1. tetragonal lithium hexafluorogermanate [P4_2/mnm, No. 136], Tm_Li defect: r2SCAN with HSE06 band edges (remark: 4f levels left out) charge-state transition level (2+/0) referenced to the VBM 5.66 eV, charge-state transition level (2+/0) under the CBM 3.15 eV, charge-state transition level (0/2−) referenced to the VBM 7.13 eV, charge-state transition level (0/2−) under the CBM 1.68 eV
2. RaCoIO6 [P312]: r2SCAN me* in the ab plane 1.8 mₑ, electron effective mass along c 6.8 mₑ
3. monoclinic TiTa5C4 [C2/m, No. 12]: r2SCAN worst-axis resistivity scaling figure of merit ρ0 × λ 35.8 ×10⁻¹⁶ Ω m²
4. Ba3InN [Amm2]: r2SCAN calculated band-gap energy 0.00 eV
5. monoclinic Ag2V2O7 [C2/c, No. 15]: r2SCAN NN V–O separation 1.65 angstrom, NN Ag–O separation 2.09 angstrom
6. hexagonal ZrTaAl [P6_3/mmc, No. 194]: rVV10 density of states within about 0.2 eV of the Fermi energy 0.416 states/eV per atom
7. orthorhombic CdZn4Te4S [Imm2, No. 44], Ce_Cd defect: HSE06 (remark: further charges may be stable) charge-state transition level (+/0) referenced to the VBM 1.97 eV, charge-state transition level (+/0) under the CBM 0.04 eV
8. tetragonal Ti3CoNi2 [P4/mmm, No. 123]: r2SCAN main component Vzz of the EFG tensor at Co -0.27 ×10²¹ V/m², asymmetry parameter of the electric field gradient at Co 0.00, Co quadrupolar coupling constant CQ (absolute value) 2.73 MHz, maximum cobalt nuclear quadrupole resonance (NQR) frequency 0.584 MHz, main component Vzz of the EFG tensor at Ni -0.62 ×10²¹ V/m², asymmetry parameter of the electric field gradient at Ni 0.00